Calculated properties

crystal	symmetry	theory	result
WPt	Amm2	r2SCAN	electrons per atom (filled shells, W 5d) 4.9; band centre from the Fermi level (filled shells, W 5d) -2.92 eV; electrons per atom (filled shells, Pt 5d) 8.8; band centre from the Fermi level (filled shells, Pt 5d) -4.46 eV
Ir1 Mn1 O6 Pt1	P-31c	r2SCAN+U	electrons per atom (filled shells, Mn 3d) 5.0; band centre from the Fermi level (filled shells, Mn 3d) -3.28 eV; electrons per atom (filled shells, Pt 5d) 7.5; band centre from the Fermi level (filled shells, Pt 5d) -4.38 eV; electrons per atom (filled shells, Ir 5d) 6.3; band centre from the Fermi level (filled shells, Ir 5d) -4.63 eV
Hf1 Sb1 Se4	C2/m	r2SCAN+rVV10	electrons per atom (filled shells, Hf 5d) 2.6; electrons per atom (filled shells, Sb 5s) 1.7; band centre from the Fermi level (filled shells, Sb 5s) -9.16 eV; electrons per atom (filled shells, Sb 5p) 2.5; electrons per atom (filled shells, Se 4p) 4.5; band centre from the Fermi level (filled shells, Se 4p) -2.56 eV
C₁₆H₁₅N₅O	P-1	r2SCAN+rVV10	electrons per atom (filled shells, C 2p) 2.8; band centre from the valence band top (filled shells, C 2p) -5.41 eV; electrons per atom (filled shells, H 1s) 0.7; band centre from the valence band top (filled shells, H 1s) -6.16 eV; electrons per atom (filled shells, O 2p) 4.7; band centre from the valence band top (filled shells, O 2p) -3.66 eV
AgVF6	R-3m	r2SCAN	electrons per atom (filled shells, Ag 4d) 9.9; band centre from the valence band top (filled shells, Ag 4d) -0.23 eV; electrons per atom (filled shells, V 3d) 2.6; band centre from the valence band top (filled shells, V 3d) -5.20 eV; electrons per atom (filled shells, F 2p) 5.5; band centre from the valence band top (filled shells, F 2p) -3.53 eV
Ga2 Ge1 S24 V12	Imm2	r2SCAN	electrons per atom (filled shells, V 3d) 3.8; band centre from the valence band top (filled shells, V 3d) -2.54 eV; electrons per atom (filled shells, S 3p) 4.5; band centre from the valence band top (filled shells, S 3p) -3.79 eV
Ta2Mn21C6	Fmm2	r2SCAN	electrons per atom (filled shells, Ta 5d) 4.1; band centre from the Fermi level (filled shells, Ta 5d) -2.57 eV; electrons per atom (filled shells, Mn 3d) 5.7; band centre from the Fermi level (filled shells, Mn 3d) -2.59 eV; electrons per atom (filled shells, C 2p) 3.5; band centre from the Fermi level (filled shells, C 2p) -5.18 eV
C₃₂H₂₈F₆N₈O₄Zn	P-1	r2SCAN+rVV10	electrons per atom (filled shells, Zn 3d) 10; band centre from the valence band top (filled shells, Zn 3d) -3.67 eV; electrons per atom (filled shells, C 2p) 2.6; band centre from the valence band top (filled shells, C 2p) -4.73 eV; electrons per atom (filled shells, O 2p) 4.7; band centre from the valence band top (filled shells, O 2p) -2.67 eV
Co3 Mn1 Sb12	R-3	r2SCAN	electrons per atom (filled shells, Mn 3d) 5.7; band centre from the Fermi level (filled shells, Mn 3d) -3.08 eV; electrons per atom (filled shells, Co 3d) 8.0; band centre from the Fermi level (filled shells, Co 3d) -2.01 eV; electrons per atom (filled shells, Sb 5s) 1.7; band centre from the Fermi level (filled shells, Sb 5s) -9.60 eV
Na2CoGaO4	R-3m	r2SCAN+U	electrons per atom (filled shells, O 2p) 5.1; band centre from the valence band top (filled shells, O 2p) -2.68 eV
Br5 Li1 Rb2 Tl1	Cmc2₁	r2SCAN+rVV10	electrons per atom (filled shells, Rb 4p) 6.0; band centre from the valence band top (filled shells, Rb 4p) -9.98 eV; electrons per atom (filled shells, Tl 6s) 1.6; band centre from the valence band top (filled shells, Tl 6s) -4.83 eV; electrons per atom (filled shells, Tl 6p) 1.2; electrons per atom (filled shells, Br 4p) 5.6
Cr1 In3 S6	R3	r2SCAN	electrons per atom (filled shells, In 5s) 0.9; band centre from the valence band top (filled shells, In 5s) -5.84 eV; electrons per atom (filled shells, In 5p) 1.5; electrons per atom (filled shells, Cr 3d) 4.6; band centre from the valence band top (filled shells, Cr 3d) -1.83 eV; electrons per atom (filled shells, S 3p) 4.7
Nd2Ti2O5S2	I4/mmm	r2SCAN	electrons per atom (filled shells, S 3p) 4.7; band centre from the valence band top (filled shells, S 3p) -1.62 eV
Mn1 S2 Te1	P2/m	r2SCAN+rVV10	electrons per atom (filled shells, Mn 3d) 5.3; band centre from the Fermi level (filled shells, Mn 3d) -3.87 eV; electrons per atom (filled shells, Te 5s) 1.9; band centre from the Fermi level (filled shells, Te 5s) -11.23 eV; electrons per atom (filled shells, Te 5p) 4.0; band centre from the Fermi level (filled shells, Te 5p) -2.83 eV
RaAg2SiS4	I222	r2SCAN	electrons per atom (filled shells, Ag 4d) 9.8; band centre from the valence band top (filled shells, Ag 4d) -3.97 eV; electrons per atom (filled shells, Si 3p) 2.2; electrons per atom (filled shells, S 3p) 4.9; band centre from the valence band top (filled shells, S 3p) -3.47 eV
Ca2 N4 Np1 Y1	P2/m	r2SCAN	electrons per atom (filled shells, Y 4d) 1.4; band centre from the valence band top (filled shells, Y 4d) -2.99 eV; electrons per atom (filled shells, Np 6d) 1.9; band centre from the valence band top (filled shells, Np 6d) -3.40 eV; electrons per atom (filled shells, Np 5f) 3.7; band centre from the valence band top (filled shells, Np 5f) -1.55 eV
As1 B1 Ni3	C2/m	r2SCAN	electrons per atom (filled shells, As 4p) 3.6; band centre from the Fermi level (filled shells, As 4p) -5.04 eV
Cs1 I4 K3	P2/c	r2SCAN+rVV10	electrons per atom (filled shells, Cs 5p) 6.0; band centre from the valence band top (filled shells, Cs 5p) -6.83 eV; electrons per atom (filled shells, K 3p) 6.0; band centre from the valence band top (filled shells, K 3p) -12.31 eV; electrons per atom (filled shells, I 5p) 5.7; band centre from the valence band top (filled shells, I 5p) -0.51 eV
Au6 Ni1 Zn2	C2/m	r2SCAN	electrons per atom (filled shells, Ni 3d) 9.0; band centre from the Fermi level (filled shells, Ni 3d) -1.04 eV; electrons per atom (filled shells, Au 5d) 9.8; band centre from the Fermi level (filled shells, Au 5d) -4.76 eV; electrons per atom (filled shells, Zn 3d) 10; band centre from the Fermi level (filled shells, Zn 3d) -7.73 eV
Cu2 Hf1 In2 Pt2 Zr1	P-4m2	r2SCAN	electrons per atom (filled shells, Hf 5d) 3.2; band centre from the Fermi level (filled shells, Hf 5d) -2.88 eV; electrons per atom (filled shells, Zr 4d) 3.1; band centre from the Fermi level (filled shells, Zr 4d) -2.60 eV; electrons per atom (filled shells, Pt 5d) 8.9; band centre from the Fermi level (filled shells, Pt 5d) -3.84 eV
chalcopyrite LiAlTe₂	-	r2SCAN+rVV10	electrons per atom (filled shells, Al 3p) 1.8; electrons per atom (filled shells, Te 5s) 1.7; band centre from the valence band top (filled shells, Te 5s) -10.41 eV; electrons per atom (filled shells, Te 5p) 4.7; band centre from the valence band top (filled shells, Te 5p) -1.70 eV
Ba1 Cu2 Sn2	I4/mmm	r2SCAN	electrons per atom (filled shells, Sn 5p) 3.4; band centre from the Fermi level (filled shells, Sn 5p) -2.38 eV
C₄H₁₂N₂O₈SeU	C2/m	r2SCAN+rVV10	electrons per atom (filled shells, N 2p) 2.1; band centre from the valence band top (filled shells, N 2p) -6.52 eV; electrons per atom (filled shells, H 1s) 0.6; band centre from the valence band top (filled shells, H 1s) -4.54 eV; electrons per atom (filled shells, U 6d) 1.7; band centre from the valence band top (filled shells, U 6d) -3.26 eV
Al3 La3 Mn1 Si2	P-62m	r2SCAN	electrons per atom (filled shells, Al 3p) 2.1; band centre from the Fermi level (filled shells, Al 3p) -2.81 eV; electrons per atom (filled shells, Si 3p) 2.9; band centre from the Fermi level (filled shells, Si 3p) -2.29 eV